Computed values

Task: estimate the DFT-r2SCAN result for the vacancy–titanium complex (V_Si–Ti_Hf) in zircon-type hafnium(IV) silicate (remark: the host may rearrange around Ti_Hf–v_Si(-5); Ti_Hf–v_Si(-5) may not be converged; Ti_Hf–v_Si can rearrange into a lower defect; v_Si(-4) may not be converged; v_Si can rearrange into a lower defect).
Answer: binding energy Eb (energy released on pairing) for Ti_Hf (q = -1) + V_Si (q = -4) ⇌ (Ti_Hf-V_Si) (q = -5) -0.89 eV

Task: estimate the DFT-HSE06 result for the nitrogen–aluminum complex (N_O–Al_Ge) in rutile germanium oxide (P42/mnm).
Answer: binding energy Eb (energy released on pairing) for EF = Ev + Eg/2 -0.20 eV, binding energy Eb (energy released on pairing) for n-type limit, EF = Ec -1.00 eV and binding energy Eb (energy released on pairing) for neutral pair from neutral constituents 0.12 eV